formula	symmetry	theory	result
ScZrRuIn	P4mm	AM05	conventional cell volume 75.89 Å³; number of atoms in the cell 4
GaCl₃	C2/m	rVV10	unit-cell volume 454.1 Å³; number of formula units Z 4
Ba2AlNbO6	Pmc21	r²SCAN	unit-cell volume 313.4 Å³; number of formula units Z 2; volume per atom 15.67 Å³
PbB2SnO6	R-3	PBE	unit cell volume (hexagonal axes, Z = 3) 376.7 Å³
PbZnTe₂	R3m	PBE	conventional cell volume (hexagonal axes, 12 atoms) 454.6 Å³
D022-TiGa₃	I4/mmm	PBEsol	cell volume 121.8 Å³; number of atoms in the cell 8
Al3B3N5Sb	Amm2	PBE	volume of the unit cell (24 atoms) 333.1 Å³
Ba₂MgF₆	P3̄m1	HSE06	cell volume V 130.0 Å³; number of formula units Z 1
L12 AuAg₃	-	PBEsol	unit cell volume 66.84 Å³; number of formula units Z 1
CaLaNb2O3N3	Pmc21	HSE06	unit cell volume (Z = 2) 261.0 Å³
SiGe	P3m1	PET-OMat-S (machine-learned potential)	cell volume 175.7 Å³; number of formula units Z 4
Sc₄CPb₂	I4/mmm	PET-OMat-S (machine-learned potential)	unit cell volume (14 atoms) 306.7 Å³
Ni2Ga2Pb	P-3m1	PBEsol	unit cell volume (5 atoms) 79.87 Å³
HfSe2	Pa-3	PBE+D3(BJ)	unit cell volume 280.3 Å³; number of atoms in the cell 12
Bi2OSe2	C2/m	r2SCAN+rVV10	unit cell volume 505.2 Å³; number of formula units Z 4
Li₂PrPb₆	F4̄3m	r²SCAN	cell volume (36 atoms) 1022 Å³; volume per atom 28.39 Å³
Rb₂CuAuCl₆	I4/mmm	HSE06	volume of the unit cell 577.7 Å³; number of formula units Z 2
Tl₂Te₃	C2/c	HSEsol	conventional cell volume (20 atoms) 647.4 Å³
TiRe₂S₃Se₃	Cm	rVV10	volume of the conventional unit cell 358.8 Å³; number of formula units Z 2
Zr5Pt3	P63/mcm	r²SCAN	unit cell volume 318.2 Å³; number of formula units Z 2
AlScO3	Pnma	CHGNet 0.3.0 (machine-learned potential)	unit cell volume 214.3 Å³; number of formula units Z 4
Cs4As2O7	C2	r²SCAN	unit-cell volume 568.1 Å³; number of atoms in the cell 26
AgP₂	C2/c	r²SCAN	unit cell volume (24 atoms) 477.8 Å³
rutile SnO₂	P4₂/mnm	PET-MAD-S 1.6 (machine-learned potential)	unit cell volume 72.50 Å³; number of atoms in the cell 6